DFT results

r2SCAN+U+rVV10 run on MnBr₂Cl (Pnna) finished: average Bader charge of Mn = 1.47 e, average Bader charge of Br = -0.43 e, average Bader charge of Cl = -0.62 e
DFT-r2SCAN run on Sc₄CoIr (C2/c) finished: average Bader charge of Sc = 1.36 e, average Bader charge of Co = -2.23 e, average Bader charge of Ir = -3.21 e
r2SCAN+rVV10 run on Fr₂Te₅ (C2/m) finished: average Bader charge of Fr = 0.77 e, average Bader charge of Te = -0.31 e
DFT-r2SCAN run on SrAu₉Zn₂ (I4₁/amd) finished: average Bader charge of Sr = 1.53 e, average Bader charge of Au = -0.31 e, average Bader charge of Zn = 0.65 e
DFT-r2SCAN run on AuP (Imma) finished: average Bader charge of Au = -0.08 e, average Bader charge of P = 0.08 e
DFT-r2SCAN run on Mg₃GaSn₂ (Cmmm) finished: average Bader charge of Mg = 1.48 e, average Bader charge of Ga = -1.09 e, average Bader charge of Sn = -1.68 e
DFT-r2SCAN run on MnFeCo₂P₂ (Pmc2₁) finished: average Bader charge of Mn = 0.88 e, average Bader charge of Fe = 0.14 e, average Bader charge of Co = 0.19 e, average Bader charge of P = -0.70 e
r2SCAN+rVV10 run on C₄H₉Br₂NO₂ (P2₁2₁2₁) finished: average Bader charge of C = 0.59 e, average Bader charge of H = 0.23 e, average Bader charge of O = -1.20 e, average Bader charge of N = -1.15 e, average Bader charge of Br = -0.44 e